GGA-PBEsol run on VWC2 (#157) finished: conventional cell volume = 123.6 Å³, number of formula units Z = 3, volume per atom = 10.30 Å³
GGA-PBE run on Zn2SeO (P-4m2) finished: conventional cell volume (4 atoms) = 68.78 Å³
r2SCAN+D3(BJ) run on CaMgSbI (R-3m) finished: unit cell volume (hexagonal axes) = 791.0 Å³, number of formula units Z = 6
GGA-PBE run on InCuO2 (#160) finished: conventional cell volume (hexagonal axes) = 171.3 Å³, number of formula units Z = 3
GGA-PBEsol run on Ba8ZnHg3O12 (P1) finished: cell volume V = 442.7 Å³, number of formula units Z = 1
HSEsol run on YGaN2 (Pna21) finished: unit cell volume = 223.4 Å³, number of atoms in the cell = 16, volume per atom = 13.96 Å³
SevenNet-0 (machine-learned potential) run on ordered K0.5Na1.5Se (#12) finished: unit-cell volume = 728.4 Å³, number of atoms in the cell = 24, volume per atom = 30.35 Å³
HISS+SOC run on BaSn2Ge2 (I4/mmm) finished: unit cell volume = 284.0 Å³, number of atoms in the cell = 10
r²SCAN run on Cu9K2S6 (#38) finished: volume of the conventional unit cell = 594.0 Å³, number of atoms in the cell = 34
HSE06+D3 run on LiKSb2O6 (#146) finished: unit-cell volume (hexagonal axes) = 341.1 Å³, number of formula units Z = 3
r²SCAN run on InAuLi2 (#216) finished: conventional cell volume (16 atoms) = 272.0 Å³
PET-OMat-S (machine-learned potential) run on Cu2CoSiSe2Te2 (C2) (remark: not the ground state) finished: volume of the unit cell = 379.2 Å³, number of atoms in the cell = 16, volume per atom = 23.70 Å³